Calculated properties

Compound, Space group, Functional, Result
GeSe2, P-3m1, LDA, conventional cell volume (Z = 1) 64.68 Å³
hexagonal Sr₂Pd₅Cd₅, "P-6m2, No. 187", PBEsol, unit-cell volume (12 atoms) 249.2 Å³; volume per atom 20.77 Å³